Simulation summary

Formula  Symmetry  Method  Result
cubic cerium(IV) oxide  -  r2SCAN+D4  unit cell volume (Z = 4) 159.8 Å³
Pt$_{2}$BiTe  #187  r²SCAN  unit cell volume 89.96 Å³; number of formula units Z 1
Bi$_{4}$NO$_{4}$Cl  #12  SevenNet-0 (machine-learned potential)  unit cell volume 378.9 Å³; number of formula units Z 2; volume per atom 18.94 Å³
orthorhombic Sb2Se3  Pnma  BEEF-vdW  unit cell volume (Z = 4) 620.6 Å³
monoclinic palladium diselenide  -  optB86b-vdW  unit cell volume 242.9 Å³; number of atoms in the cell 12
TaPtSe$_{2}$Te$_{2}$  #164  r2SCAN+rVV10  unit cell volume (Z = 1) 147.3 Å³; volume per atom 24.54 Å³
aluminium telluride (Al$_{2}$Te$_{3}$)  #44  SOGGA  unit cell volume (10 atoms) 306.4 Å³
Na$_{3}$Au$_{3}$Bi$_{2}$  #164  r²SCAN  unit cell volume 242.6 Å³; number of atoms in the cell 8; volume per atom 30.33 Å³
C40 vanadium disilicide  #181  r2SCAN+rVV10  unit cell volume (9 atoms) 112.0 Å³
Sr$_{2}$HfPbSe$_{6}$  #99  GGA-PBEsol  unit cell volume (Z = 1) 298.6 Å³
CsPaO3  Pm-3m  r²SCAN  unit cell volume 86.95 Å³; number of atoms in the cell 5; volume per atom 17.39 Å³
CaAu3Ge  P4/nmm  r²SCAN  unit cell volume (10 atoms) 209.6 Å³
Ru$_{2}$Co$_{3}$Al$_{5}$  #123  r2SCAN+rVV10  unit cell volume 120.6 Å³; number of atoms in the cell 10; volume per atom 12.06 Å³
SrNi2P2  I4/mmm  r²SCAN  unit cell volume (10 atoms) 168.1 Å³; volume per atom 16.81 Å³
Ga12PoS11  P1  HSE06+D3  unit cell volume (Z = 3) 1570 Å³
InAl3P4  I-42m  GGA-PBEsol  unit cell volume (16 atoms) 344.7 Å³
Hg$_{6}$S$_{2}$SeTe$_{3}$  #156  Stillinger-Weber (force field)  unit cell volume (12 atoms) 355.4 Å³
FeCo$_{4}$In$_{5}$  #123  GGA-PBEsol  unit cell volume 147.5 Å³; number of formula units Z 1; volume per atom 14.75 Å³
Rb$_{4}$RhSbBr$_{12}$  #123  r2SCAN+rVV10  unit cell volume (18 atoms) 567.7 Å³
Ga$_{6}$N$_{4}$PAs  #156  r²SCAN  unit cell volume 172.8 Å³; number of formula units Z 1
betaII-trilithium vanadate  -  r2SCAN+U  unit cell volume (16 atoms) 167.7 Å³
AuTlCl$_{4}$  #12  PBE+D3(BJ)  unit cell volume 315.4 Å³; number of atoms in the cell 12
TiTa  Pmmn  PET-MAD-S 1.6 (machine-learned potential)  unit cell volume 70.76 Å³; number of formula units Z 2
cubic CsGeI3  Pm-3m  GGA-PBEsol  unit cell volume (Z = 1) 198.8 Å³; volume per atom 39.77 Å³
Al$_{8}$Cu$_{3}$Ir  #89  PET-OMAD-S (machine-learned potential)  unit cell volume 177.3 Å³; number of atoms in the cell 12
antifluorite rubidium sulphide  -  AM05  unit cell volume 468.5 Å³; number of atoms in the cell 12; volume per atom 39.04 Å³
Ga$_{4}$Al$_{4}$Sb$_{7}$As  #160  GGA-PBEsol  unit cell volume (hexagonal axes, 48 atoms) 1350 Å³
HoIr2  Fd-3m  vdW-DF3-opt2  unit cell volume 423.4 Å³; number of formula units Z 8
Sr$_{3}$La$_{4}$O$_{9}$  #155  r²SCAN  unit cell volume (hexagonal axes) 894.9 Å³; number of formula units Z 3
ZnLa$_{2}$P$_{2}$Te  #187  PET-OMat-S (machine-learned potential)  unit cell volume 201.7 Å³; number of formula units Z 1
TaP2  P6/mmm  rev-vdW-DF2  unit cell volume 44.35 Å³; number of formula units Z 1; volume per atom 14.78 Å³
ZnAlVO$_{5}$  #58  r²SCAN  unit cell volume (32 atoms) 393.3 Å³; volume per atom 12.29 Å³